- Mn4Ni7Cu2Ge3 (Cm): DFT-r2SCAN maximum atomic magnetic moment μ_max 3.65 Bohr magnetons, μ0M 1.10 T, Fermi-level spin polarization magnitude 4 %, energy by which FM order is favored over the best competing order 31.6 meV per magnetic atom
- Li2MnO2F (C2/m): r2SCAN+U heat of formation -2.49 eV/atom
- ordered KSn0.5Ge0.5Cl3 (Pm), +1.5% biaxial (100) strain at constant perpendicular cell length: DFT (LDA) calculated lowest direct bandgap 3.088 eV
- rubidium metavanadate (P4mm): r2SCAN+rVV10 mass per unit volume 4.28 g cm⁻³, E_coh 5.33 eV/atom
- WTc4N3 (P-6m2): DFT-r2SCAN mass per unit volume 11.71 g cm⁻³, decomposition energy (negative if stable) 72 meV atom⁻¹, E_coh 6.17 eV/atom, density of states at the Fermi energy 0.52 per eV per atom
- PdAg3 (I4/mmm), +1.5% uniaxial strain parallel to [001]: DFT-PBE mean strain normal to the load axis -0.624 %
- AlBNAs (R3m): DFT (LDA) (remark: doubtful: the gap is so narrow that the bands may be inverted) average electron effective mass 0.35 m0
- Ba6Ge (P-31m): DFT-r2SCAN solar absorptivity of a planar surface 54 %, negative of the ratio of the real to the imaginary part of the permittivity at 555 nm 0.33, reflectance (555 nm) 46 %, luminous transmittance in daylight (10 nm film) 48 %, difference in %R between polarizations (λ = 555 nm) 3 points, ratio of the second-largest to the largest principal plasma energy 0.77